1. RbLuNiO3 (Cmcm): r2SCAN+U shifted to the HSE06 gap E_onset (direct absorption, α = 1/μm) 3.55 eV, computed absorption onset energy minus bandgap 0.09 eV, E_onset (direct absorption, α = 10/μm) 5.02 eV, direct-transition absorption coefficient α(589 nm) 0.00 per μm, ideal solar cell efficiency for a 0.5 μm thick absorber with direct absorption only 1.0 %
2. a-Zn0.49Ge0.22Hf0.17Sn0.12Ox: r2SCAN+rVV10 (remark: a learned potential made the glass) Cahill-Watson-Pohl minimum thermal conductivity at T = 300 K 0.94 W m⁻¹ K⁻¹, κ_min (Cahill-Pohl, high-T limit) 1.0 W m⁻¹ K⁻¹, P-wave velocity VP 4.89 km s⁻¹, transverse acoustic velocity 2.53 km s⁻¹
3. Mg3In11 (Immm): r²SCAN imaginary part of the interband dielectric function at 0.5 eV 199, imaginary part of the interband dielectric function at 0.75 eV 110, imaginary part of the interband dielectric function at 1 eV 71, imaginary part of the interband dielectric function at 1.25 eV 49, imaginary part of the interband dielectric function at 1.5 eV 37, imaginary part of the interband dielectric function at 2 eV 20
4. ZrPtAl (P-62m): PBEsol + SOC plasma frequency along the a axis 1.9 eV, c-axis plasma frequency 4.1 eV
5. RhNi3Cu4 (I4/mmm), P = 5 GPa: GGA-PBEsol cell volume per atom 11.0 Å³/atom
6. Y3Ga5Al6 (Pmmn): r²SCAN Y 4d orbital occupancy per atom 2.3, occupied Y 4d band centre relative to EF -2.64 eV, Ga 4s orbital occupancy per atom 1.1, occupied Ga 4s band centre relative to EF -7.04 eV, Ga 4p orbital occupancy per atom 2.3, occupied Ga 4p band centre relative to EF -3.69 eV
7. LaY2Pd (Pnma): r²SCAN magnetic moment 0.23 Bohr magnetons per atom
8. BaGd2CoO5 (Immm): r2SCAN+U energy above the hull (EAH) 0.0 meV/atom, ρ 7.65 g/cm^3